First-principles data

HSE06+D3 run on chalcopyrite AlLiTe2 finished: calculated band gap = 2.94 eV
r2SCAN+rVV10 run on NaCsS in P4/nmm, T/K = 300 finished: frequency below which heat is carried (50%) = 36 cm-1, frequency below which heat is carried (90%) = 148 cm-1
r2SCAN+rVV10 run on NpEr2K2Se6 in C2/m finished: formation energy = -1.92 eV per atom
r2SCAN+SOC run on Ba3Sb2O6 in P-1, holes (remark: The holes are so heavy that they may hop rather than move in bands, which the calculation assumes) finished: Seebeck coefficient at 900 K (doping 1e+18 per cm³) = 715 μV/K, Seebeck coefficient at 900 K (doping 1e+19 per cm³) = 517 μV/K, Seebeck coefficient at 900 K (doping 1e+20 per cm³) = 317 μV/K, Seebeck coefficient at 900 K (doping 1e+21 per cm³) = 110 μV/K